| formula | space group | theory | remark | result |
|---|---|---|---|---|
| Pr<sub>3</sub>NiCl<sub>3</sub> | I4<sub>1</sub>32, no. 214 | r2SCAN+rVV10 | - | unit-cell volume 1546 Å³; number of atoms in the cell 56 |
| Cu<sub>3</sub>Sb<sub>2</sub> | P-3, no. 147 | r2SCAN+rVV10 | - | unit-cell volume (25 atoms) 464.5 Å³ |
| Ta<sub>4</sub>Nb<sub>2</sub>Au<sub>3</sub>C<sub>3</sub> | C2/c, no. 15 | r²SCAN | - | unit-cell volume (48 atoms) 710.9 Å³ |
| ordered Mg<sub>0.5</sub>Cd<sub>0.5</sub>Te | Cm, no. 8 | PET-OMAD-S+D3(BJ) (machine-learned potential) | - | unit-cell volume (16 atoms) 520.1 Å³ |
| zinc-blende GaAs | - | r²SCAN | - | unit-cell volume 182.2 Å³; number of atoms in the cell 8 |
| TlPb<sub>2</sub>SbTe<sub>4</sub> | R-3m, no. 166 | r²SCAN | - | unit-cell volume (hexagonal axes, Z = 3) 840.2 Å³; volume per atom 35.01 Å³ |
| VSn<sub>3</sub>Se<sub>8</sub> | P2/m, no. 10 | HSE06+D3(BJ) | doubtful: it relaxed to a cell whose proportions differ from the given one's by over 8% | unit-cell volume 275.1 Å³; number of atoms in the cell 12; volume per atom 22.92 Å³ |
| BaCdCo<sub>2</sub>O<sub>5</sub> | P4mm, no. 99 | r2SCAN+U | - | unit-cell volume 111.1 Å³; number of formula units Z 1; volume per atom 12.34 Å³ |
| Mg<sub>2</sub>AuSn | P4/mmm, no. 123 | HSE | - | unit-cell volume (Z = 1) 82.60 Å³ |
| antiperovskite Ca<sub>3</sub>SnO | - | GGA-PBE | - | unit-cell volume 113.5 Å³; number of atoms in the cell 5 |
| ordered Mg<sub>0.2</sub>Zn<sub>0.8</sub>O | I4/mmm, no. 139 | HSE | - | unit-cell volume 193.5 Å³; number of atoms in the cell 20; volume per atom 9.674 Å³ |
| Hf<sub>3</sub>Si<sub>3</sub>N<sub>8</sub> | P-6, no. 174 | GGA-PBEsol | - | unit-cell volume 187.2 Å³; number of formula units Z 1 |
| CsVB<sub>2</sub>O<sub>6</sub> | Cc, no. 9 | r²SCAN | - | unit-cell volume (Z = 4) 580.8 Å³; volume per atom 14.52 Å³ |
| BiGeTe3 | R-3 | r2SCAN+rVV10 | - | unit-cell volume (hexagonal axes, 30 atoms) 1018 Å³; volume per atom 33.92 Å³ |
| HfCo<sub>2</sub>Zn | Fm-3m, no. 225 | r²SCAN | - | unit-cell volume 217.0 Å³; number of atoms in the cell 16; volume per atom 13.56 Å³ |
| ordered Zr<sub>0.5</sub>Ti<sub>0.5</sub>Se<sub>2</sub> | P2/m, no. 10 | PBE+D3(BJ) | - | unit-cell volume 134.2 Å³; number of atoms in the cell 6; volume per atom 22.37 Å³ |